First-principles data

r2SCAN run on YSc2AuN in P4/mmm finished: ε_2 at 3 eV excluding the intraband (Drude) term = 8.7, ε_2 at 5 eV excluding the intraband (Drude) term = 7.1
r2SCAN run on CaMn₂Ge₂ in I4/mmm, No. 139 finished: ε_2 at 0.5 eV excluding the intraband (Drude) term = 22, ε_2 at 0.75 eV excluding the intraband (Drude) term = 13, ε_2 at 1 eV excluding the intraband (Drude) term = 8.3, ε_2 at 1.25 eV excluding the intraband (Drude) term = 9.5, ε_2 at 1.5 eV excluding the intraband (Drude) term = 13, ε_2 at 2 eV excluding the intraband (Drude) term = 19
r2SCAN run on La₂₁Mn₈Sn₇C₁₂ in Fm3̄m, No. 225 finished: ε_2 at 3 eV excluding the intraband (Drude) term = 9.5, ε_2 at 5 eV excluding the intraband (Drude) term = 7.6
r2SCAN run on LaNi₆Ga₆ in Immm, No. 71 finished: ε_2 at 3 eV excluding the intraband (Drude) term = 13, ε_2 at 5 eV excluding the intraband (Drude) term = 10
r2SCAN run on MgTi2Pt2CuZn2 in P-4m2 finished: ε_2 at 3 eV excluding the intraband (Drude) term = 11, ε_2 at 5 eV excluding the intraband (Drude) term = 12
r2SCAN run on Sc₄InS₂ in Cmcm, No. 63 finished: ε_2 at 0.5 eV excluding the intraband (Drude) term = 51, ε_2 at 0.75 eV excluding the intraband (Drude) term = 33, ε_2 at 1 eV excluding the intraband (Drude) term = 23, ε_2 at 1.25 eV excluding the intraband (Drude) term = 16, ε_2 at 1.5 eV excluding the intraband (Drude) term = 15, ε_2 at 2 eV excluding the intraband (Drude) term = 15
r2SCAN run on ZrCoZnAl in F4̄3m, No. 216 finished: ε_2 at 0.5 eV excluding the intraband (Drude) term = 43, ε_2 at 0.75 eV excluding the intraband (Drude) term = 21, ε_2 at 1 eV excluding the intraband (Drude) term = 25, ε_2 at 1.25 eV excluding the intraband (Drude) term = 40, ε_2 at 1.5 eV excluding the intraband (Drude) term = 36, ε_2 at 2 eV excluding the intraband (Drude) term = 21
r2SCAN run on CaZr₄S₈ in C2/m, No. 12 finished: ε_2 at 0.5 eV excluding the intraband (Drude) term = 2.1, ε_2 at 0.75 eV excluding the intraband (Drude) term = 1.0, ε_2 at 1 eV excluding the intraband (Drude) term = 0.42, ε_2 at 1.25 eV excluding the intraband (Drude) term = 0.16, ε_2 at 1.5 eV excluding the intraband (Drude) term = 0.17, ε_2 at 2 eV excluding the intraband (Drude) term = 0.18
r2SCAN run on NiCu₅Zn₆ in Cmmm, No. 65 finished: ε_2 at 3 eV excluding the intraband (Drude) term = 9.2, ε_2 at 5 eV excluding the intraband (Drude) term = 6.8
r2SCAN run on Ca3Zn9In2 in Immm finished: ε_2 at 3 eV excluding the intraband (Drude) term = 11, ε_2 at 5 eV excluding the intraband (Drude) term = 4.3
r2SCAN run on ScNiAs in P6₃mc, No. 186 finished: ε_2 at 0.5 eV excluding the intraband (Drude) term = 19, ε_2 at 0.75 eV excluding the intraband (Drude) term = 13, ε_2 at 1 eV excluding the intraband (Drude) term = 11, ε_2 at 1.25 eV excluding the intraband (Drude) term = 9.9, ε_2 at 1.5 eV excluding the intraband (Drude) term = 11, ε_2 at 2 eV excluding the intraband (Drude) term = 22
r2SCAN run on MoCrMnGa in F4̄3m, No. 216 finished: ε_2 at 3 eV excluding the intraband (Drude) term = 23, ε_2 at 5 eV excluding the intraband (Drude) term = 10
r2SCAN run on Zr₂SnSiTe₂ in P4̄m2, No. 115 finished: ε_2 at 0.5 eV excluding the intraband (Drude) term = 28, ε_2 at 0.75 eV excluding the intraband (Drude) term = 8.2, ε_2 at 1 eV excluding the intraband (Drude) term = 13, ε_2 at 1.25 eV excluding the intraband (Drude) term = 14, ε_2 at 1.5 eV excluding the intraband (Drude) term = 18, ε_2 at 2 eV excluding the intraband (Drude) term = 17
r2SCAN+rVV10 run on Ba₃InO in Pm3̄m, No. 221 finished: ε_2 at 3 eV excluding the intraband (Drude) term = 4.4, ε_2 at 5 eV excluding the intraband (Drude) term = 3.3
r2SCAN run on LaAgIn3 in I4mm finished: ε_2 at 0.5 eV excluding the intraband (Drude) term = 64, ε_2 at 0.75 eV excluding the intraband (Drude) term = 51, ε_2 at 1 eV excluding the intraband (Drude) term = 30, ε_2 at 1.25 eV excluding the intraband (Drude) term = 32, ε_2 at 1.5 eV excluding the intraband (Drude) term = 35, ε_2 at 2 eV excluding the intraband (Drude) term = 24
r2SCAN run on Ca₂NiRuSn₄ in Amm2, No. 38 finished: ε_2 at 0.5 eV excluding the intraband (Drude) term = 60, ε_2 at 0.75 eV excluding the intraband (Drude) term = 37, ε_2 at 1 eV excluding the intraband (Drude) term = 23, ε_2 at 1.25 eV excluding the intraband (Drude) term = 24, ε_2 at 1.5 eV excluding the intraband (Drude) term = 19, ε_2 at 2 eV excluding the intraband (Drude) term = 15